DFT results

compound	symmetry	theory	remark	result
CeIrPtSi2	P4/nmm, no. 129	r2SCAN	-	cell volume 173.7 Å³; number of atoms in the cell 10; volume per atom 17.37 Å³
Ge4SnSTe2Se2	C2/m, no. 12	r2SCAN	-	cell volume (20 atoms) 504.2 Å³
CsKRhF6	P3m1, no. 156	r2SCAN	doubtful	cell volume 151.9 Å³; number of atoms in the cell 9
Sc2PtAl4Pb2	I4/mmm, no. 139	PBEsol	-	cell volume 361.3 Å³; number of atoms in the cell 18
Ta3VS10	P-4, no. 81	PBE	doubtful: it relaxed to a cell whose proportions differ from the given one's by over 8%	cell volume 342.0 Å³; number of formula units Z 1
CdZn5S6	Pmm2, no. 25	r2SCAN	-	cell volume 245.2 Å³; number of atoms in the cell 12; volume per atom 20.44 Å³
AcPt2Al	Pnma	r2SCAN	-	cell volume (16 atoms) 350.7 Å³
TiNi2P2	P-3m1	WC	-	cell volume 65.40 Å³; number of atoms in the cell 5; volume per atom 13.08 Å³
ReFeCo	P3m1	PET-OMat-S (machine-learned potential)	-	cell volume (Z = 1) 38.05 Å³
Co5RuGe2Si	Amm2, no. 38	PBEsol	-	cell volume (Z = 2) 207.6 Å³; volume per atom 11.53 Å³
PtS2O8	C2/m	MACE-MPA-0+D3(BJ) (machine-learned potential)	-	cell volume 305.7 Å³; number of formula units Z 2
SnGeO2	Cmc21	rev-vdW-DF2	-	cell volume 264.2 Å³; number of formula units Z 4
WSe3	P4/nmm, no. 129	SevenNet-l3i5 (machine-learned potential)	-	cell volume (8 atoms) 299.2 Å³
MnIn2TiO6	P-6m2	PET-OMat-S (machine-learned potential)	-	cell volume 126.3 Å³; number of formula units Z 1
CoCu2GeAs3	P4/nmm, no. 129	r²SCAN+rVV10	-	cell volume (Z = 2) 230.0 Å³
Bi3Sc3Mo2Se10S3	P312, no. 149	HSE06+D3	-	cell volume 970.2 Å³; number of formula units Z 2
TcAlSi	I4mm, no. 107	r2SCAN	-	cell volume 80.10 Å³; number of atoms in the cell 6
Bi2MgSnO8	Imm2, no. 44	r²SCAN+rVV10	-	cell volume (Z = 2) 300.2 Å³
CsIr6Zn4As2	P4/mmm, no. 123	r2SCAN	-	cell volume 229.1 Å³; number of formula units Z 1; volume per atom 17.62 Å³
MgGe2	R-3m, no. 166	r²SCAN-L	-	cell volume (hexagonal axes) 186.6 Å³; number of atoms in the cell 9
ordered chalcopyrite ZnSnP2	-	HSEsol	-	cell volume 354.7 Å³; number of formula units Z 4
AuCuSnTe3	P21/m	PBEsol	-	cell volume 302.0 Å³; number of formula units Z 2
antiperovskite Co3ZnC	-	SevenNet-l3i5 (machine-learned potential)	-	cell volume (5 atoms) 52.24 Å³; volume per atom 10.45 Å³
AuPSeS	P1	PET-OMAD-S+D3(BJ) (machine-learned potential)	-	cell volume 165.4 Å³; number of atoms in the cell 8